Calculated properties

1T-hafnium ditelluride in #164 was studied in r2SCAN+rVV10, where its average Bader volume of Hf equals 14.8 Å³ and its average Bader volume of Te equals 38.9 Å³. Within r2SCAN, monoclinic VPtGe in #11 is found to have a frequency of the lowest Γ-point optical mode (negative values denote imaginary frequencies) of 99.49 cm-1.